DFT results

With DFT-r2SCAN, we obtain for Tm(SO4)(OH) (P21/c, monoclinic) a mean Bader charge (Tm) of 2.34 e, a mean Bader charge (H) of 0.60 e, a mean Bader charge (S) of 4.14 e and a mean Bader charge (O) of -1.42 e.

With r2SCAN+rVV10, we obtain for Co(IO3)2·4H2O (P21/c, monoclinic) a mean Bader charge (Co) of 1.46 e, a mean Bader charge (H) of 0.64 e, a mean Bader charge (I) of 2.68 e and a mean Bader charge (O) of -1.19 e.

With r2SCAN+U+rVV10, we obtain for Cu2SbCl6 (C2, monoclinic) a mean Bader charge (Cu) of 0.82 e, a mean Bader charge (Sb) of 1.68 e and a mean Bader charge (Cl) of -0.55 e.

Calculations on RbYPuCl6 (rubidium yttrium plutonium chloride) (P-31c, trigonal) with r2SCAN+U yield a mean Bader charge (Rb) of 0.90 e, a mean Bader charge (Y) of 2.16 e, a mean Bader charge (Pu) of 1.62 e and a mean Bader charge (Cl) of -0.78 e.

Calculations on CeGdS3 (Pnma) with DFT-r2SCAN yield a mean Bader charge (Ce) of 1.88 e, a mean Bader charge (Gd) of 1.93 e and a mean Bader charge (S) of -1.27 e.

Calculations on Na4Fe3AlO8 (sodium iron aluminum oxide) (P1, triclinic) with r2SCAN+U yield a mean Bader charge (Na) of 0.87 e, a mean Bader charge (Fe) of 1.79 e, a mean Bader charge (Al) of 2.55 e and a mean Bader charge (O) of -1.43 e.

With DFT-r2SCAN, we obtain for Sr7Y6SeF30 (R-3, rhombohedral) a mean Bader charge (Sr) of 1.74 e, a mean Bader charge (Y) of 2.36 e, a mean Bader charge (Se) of -1.24 e and a mean Bader charge (F) of -0.84 e.

With DFT-r2SCAN, we obtain for Na8As2S (C2/m) a mean Bader charge (Na) of 0.79 e, a mean Bader charge (As) of -2.29 e and a mean Bader charge (S) of -1.73 e.

Calculations on Ca4SiSb (P4/mmm) with DFT-r2SCAN yield a mean Bader charge (Ca) of 1.32 e, a mean Bader charge (Si) of -2.92 e and a mean Bader charge (Sb) of -2.36 e.

With DFT-r2SCAN, we obtain for Au2S (gold sulfide) (Pn-3m, cubic) a mean Bader charge (Au) of 0.16 e and a mean Bader charge (S) of -0.32 e.

With r2SCAN+U, we obtain for BaNiRuO6 (barium nickel ruthenium oxide) (C2, monoclinic) a mean Bader charge (Ba) of 1.71 e, a mean Bader charge (Ni) of 1.50 e, a mean Bader charge (Ru) of 2.34 e and a mean Bader charge (O) of -0.93 e.

With r2SCAN+rVV10, we obtain for Rb3Y2PaTe6 (rubidium yttrium protactinium telluride) (C2/m, monoclinic) a mean Bader charge (Rb) of 0.77 e, a mean Bader charge (Y) of 1.85 e, a mean Bader charge (Pa) of 1.85 e and a mean Bader charge (Te) of -1.31 e.